At the MGGAC level, MgC2 (space group P42/mnm) (+1.6% biaxial strain in the (001) plane, other dimensions held) shows an onset of strong absorption (10 per μm) of 5.297 eV, a reflectance at 589 nm of 11.78 %, a refractive index at 589 nm of 2.045, an extinction coefficient at 589 nm of 0.000, a refractive index at 193 nm of 2.667 and an extinction coefficient at 193 nm of 0.839.

According to r2SCAN+rVV10, ScRh3(110) on SnSb2Te4(0001) (remark: this method failed a lab check: work of separation) has a work of separation of 2.54 J/m².

According to r2SCAN with HSE06 band edges, a Zr3Ni/HfSiO4 gate stack (remark: a learned potential made the glass; doubtful) has a hole barrier of 4.80 eV.

At the r²SCAN level, MnSi (space group P21/c) shows an elastic constant (C44) of 91.2 GPa, an elastic constant (C55) of 84.0 GPa, an elastic constant (C66) of 75.7 GPa, an elastic constant (C15) of -21.1 GPa, an elastic constant (C25) of -1.0 GPa and an elastic constant (C35) of 19.1 GPa.